Computed values

crystal	space group	theory	result
AgCu3	P4/mmm, no. 123	PET-OMAD-S (machine-learned potential)	unit cell volume 101.6 Å³; number of atoms in the cell 8
Hf2In8O15	C2/c, no. 15	r2SCAN	volume of the conventional unit cell (100 atoms) 1306 Å³; volume per atom 13.06 Å³
AgAlCu5Sn	R3m, no. 160	PBE+D3(BJ)	unit cell volume (hexagonal axes, Z = 3) 337.3 Å³
BIn2	Pnnm, no. 58	PBE	cell volume V 117.9 Å³; number of atoms in the cell 6; volume per atom 19.65 Å³
Ba2S2SnTe2	P21/m, no. 11	r2SCAN+rVV10	volume of the conventional unit cell (Z = 2) 464.8 Å³
BePb2SnTe4	P2/m, no. 10	PBEsol	unit cell volume (8 atoms) 231.6 Å³; volume per atom 28.95 Å³
AgPPd	F-43m, no. 216	PBEsol	unit cell volume 195.0 Å³; number of formula units Z 4
Cu2SnY2	Cmmm, no. 65	LDA	cell volume 198.5 Å³; number of formula units Z 2; volume per atom 19.85 Å³